Task: estimate the r2SCAN result for CuAl$_{3}$P$_{2}$Se$_{2}$ in #115.
Answer: strain at the best match to InP(001) that keeps its symmetry 7.5 %, smallest cell that fits InP(001) within 2% 140 Å², strain at the best simple match to InP(001) that keeps its symmetry 7.5 % and strain at the best simple match to InP(001) 7.5 %